At the phonons alone in r2SCAN, at 300 K level, NaCu4S4 (P-3m1) shows an electronic mean free path ℓ at T = 300 K calculated with r²SCAN of 10.1 nm.